Calculated properties

Task: estimate the DFT-HSE06 result for B7O6N3 [No. 8].
Answer: calculated least direct gap 5.33 eV

Task: estimate the r2SCAN+rVV10 result for LiSn2IBr4 [C2/m].
Answer: electron mass (at 20° from [101]) 0.38 m_e, electron mass (along b) 0.63 m_e and electron mass (at 2° from [10−1]) 0.96 m_e

Q: What does OFR2 give for CuAl2-type FeGe2 (biaxially strained by +1.6% in the (110) plane)?
A: The density of states within about 0.2 eV of the Fermi level is 0.433 states/eV per atom, the spin polarisation near the Fermi level is -1.43 % and the largest spin moment on one atom is 1.605 μB.
As measured, unstrained FeGe2 (I4/mcm) has an ordered moment of 1 μB (for Fe, 4.2 K, approximate).

Q: What does DFT-r2SCAN give for intermetallic Fe5Co2 [No. 12]?
A: The shear modulus is 98.9 GPa, the Young's modulus is 253 GPa, the Poisson ratio is 0.28, the density is 8.21 g/cm³, the hydrostatic bulk modulus is 191 GPa and the universal anisotropy index is 0.58.

Q: What does r2SCAN+rVV10 give for FrAlSe2 [C2/c]?
A: The nearest neighbours (Al–Se) is 2.39 Å and the nearest neighbours (Fr–Se) is 3.80 Å.

Task: estimate the DFT-r2SCAN result for intermetallic Ni3CuAl2 [No. 123].
Answer: volume 11.4 Å³/atom

Q: What does DFT-r2SCAN give for intermetallic La2RuAl [No. 185]?
A: The electrons per atom (filled shells, Al 3p) is 2.0 and the band centre from the Fermi level (filled shells, Al 3p) is -1.81 eV.

Task: estimate the DFT-r2SCAN result for the Ti_Hf–Mg_Hf pair in hafnium zirconium oxide HfZrO4 [No. 7] (atomically ordered alloy) (remark: the host may rearrange around Mg_Hf–Ti_Hf(+1); the host may rearrange around Mg_Hf(+1); a lower state of Mg_Hf(+1) may be missing).
Answer: binding energy (positive if they attract) (Mg_Hf(+1) + Ti_Hf(0) → Mg_Hf–Ti_Hf(+1)) 0.41 eV

Task: estimate the r2SCAN + SOC result for Rb(H2Se)(SeH) [Cmc21].
Answer: valence spin splitting 20 meV, conduction spin splitting 0.00 meV and conduction spin splitting coefficient α 0.12 eV Å

Q: What does DFT-r2SCAN give for the lithium calcium manganese hydride LiCaMnH8 [No. 82]?
A: The mean Bader basin volume (Li) is 3.8 Å³, the mean Bader basin volume (Ca) is 13.2 Å³, the mean Bader basin volume (Mn) is 9.5 Å³ and the mean Bader basin volume (H) is 8.2 Å³.

Task: estimate the DFT-r2SCAN result for the gallium aluminum phosphide Ga7AlP8 [No. 216] (remark: signs depend on the cell's orientation).
Answer: piezoelectric strain coefficient (d14) 1.7 pC/N

Task: estimate the DFT-HSE06 result for the cesium silver fluoride CsAgF6 [No. 148].
Answer: calculated smallest direct gap 3.970 eV

Q: What does r2SCAN+rVV10 shifted to the HSE06 gap give for the potassium lead cerium sulfide K2PbCeS4 [No. 10]?
A: The calculated onset above band gap is 0.38 eV and the efficiency of an ideal solar cell 0.5 μm thick by direct absorption is 20.8 %.

Task: estimate the r2SCAN with HSE06 band edges result for Ho on Ca's site in Ca2SiB2O7 [P-421m] (remark: further charges may be stable; 4f levels left out).
Answer: transition level above valence band (+1/-1) 6.26 eV and transition level below conduction band (+1/-1) 1.46 eV

Task: estimate the DFT-r2SCAN result for Ba3AlN3 [P63/m] (at 300 K).
Answer: lattice thermal conductivity (a) 1.9 W/(m K), lattice thermal conductivity (b) 1.9 W/(m K) and lattice thermal conductivity (c) 3.8 W/(m K)

Q: What does r2SCAN + SOC give for Cu2HgSiSe4 [Pmn21] (remark: The undoped crystal's own electrons and holes change the coefficient by 10 μV/K or more up to 10¹⁹ per cm³ at 600 K and up to 10²⁰ at 900 K, and the second set's often at heavier doping and lower temperature too. Those values, of which some even have their sign reversed, hang on the gap, and on giving electrons and holes the same relaxation time. r2SCAN usually makes a gap too narrow. HSE06 gives these bands a gap of 1.01 eV)?
A: The undoped Seebeck coefficient (c, 300 K) is -454 μV/K, the undoped Seebeck coefficient (c, 600 K) is -229 μV/K and the undoped Seebeck coefficient (c, 900 K) is -159 μV/K.

Task: estimate the r2SCAN+rVV10 result for Sr2Bi2O2Te3 [No. 12] (temperature: 300 K).
Answer: lattice thermal conductivity within one 100 nm grain (a) 0.68 W/(m K), lattice thermal conductivity within one 100 nm grain (b) 2.0 W/(m K) and lattice thermal conductivity within one 100 nm grain (c) 0.82 W/(m K)

Q: What does r2SCAN+rVV10 give for Fr2Sb3 [Fmmm]?
A: The electron density of states mass is 2.8 m_e, the effective density of conduction states at 300 K is 1.2e+20 per cm³, the distance to the next conduction band is 0.00 eV, the hole mass is 0.57 m_e, the hole density of states mass is 0.62 m_e and the effective density of valence states at 300 K is 1.2e+19 per cm³.

Q: What does r2SCAN+rVV10 give for RbNa2Hg2Br7 [Imm2]?
A: The mean Bader charge (Rb) is 0.89 e, the mean Bader charge (Na) is 0.87 e, the mean Bader charge (Hg) is 0.73 e and the mean Bader charge (Br) is -0.58 e.

Task: estimate the SOGGA result for stannite Cu2ZnSiTe4.
Answer: energy of formation -0.11 eV/atom

Task: estimate the r2SCAN+U result for AcCoSbO6 [No. 5].
Answer: distance to the next valence band of its spin 0.09 eV

Q: What does DFT-r2SCAN give for HfPd6Bi [P4/mmm]?
A: The calculated band gap with spin-orbit coupling is 0.00 eV.

Q: What does DFT-r2SCAN give for intermetallic NbMn2Pt [No. 123]?
A: The sizes of spin moments (with spin-orbit coupling, Nb) is 1.26 μB, the sizes of spin moments (with spin-orbit coupling, Mn) is 3.33 μB and the net spin moment (with spin-orbit coupling) is 4.97 μB per formula unit.

Task: estimate the DFT-PBEsol result for intermetallic TiTaWAl [No. 99].
Answer: elastic constant C13 125.8 GPa, elastic constant C33 246.5 GPa, elastic constant C44 90.55 GPa, Drude plasma energy (mean over directions) 3.044 eV, Drude plasma energy (in the basal plane) 3.122 eV and Drude plasma energy (along c) 2.884 eV

Q: What does r2SCAN+rVV10 with HSE06 band edges give for the trigonal Ge2As2Te5(0001)/cubic SrF2(111) heterojunction?
A: The valence offset (film less substrate) is 4.64 eV and the conduction offset (film less substrate) is -3.98 eV.

Q: What does DFT-HSE06 give for Ag on Zn's site next to Na on Zn's site in zinc-blende ZnS [F-43m]?
A: The binding energy (positive if they attract) (Fermi level at mid-gap) is -0.49 eV, the binding energy (positive if they attract) (Fermi level at the conduction band's bottom) is -0.49 eV and the binding energy (positive if they attract) (between neutral defects) is 1.00 eV.

Q: What does DFT-HSE06 give for Ba3IrO6 [P4/mnc]?
A: The calculated least direct gap is 1.96 eV.

Q: What does DFT-r2SCAN give for La3NiGeS7 [P1]?
A: The mean Bader basin volume (La) is 20.9 Å³, the mean Bader basin volume (Ni) is 13.0 Å³, the mean Bader basin volume (Ge) is 12.1 Å³ and the mean Bader basin volume (S) is 26.7 Å³.

Task: estimate the DFT-r2SCAN result for Cu6MgGe [P4/mmm].
Answer: density 7.865 g/cm³, mean distance to the nearest neighbour 2.579 Å, lattice constant a 3.731 Å, lattice constant c 7.252 Å and mean distance from the Mg site to its 12 nearest neighbours 2.642 Å

Task: estimate the DFT-r2SCAN result for Hf8Rh3Ag [P4/mmm].
Answer: calculated band gap 0.00 eV

Q: What does DFT-r2SCAN give for Ca(OH)F [No. 31]?
A: The mean electron mass is 0.54 m_e.

Task: estimate the DFT-PBEsol result for K_Ba in intermetallic BaSr [No. 194] (1 out of 18).
Answer: substitution energy 0.40 eV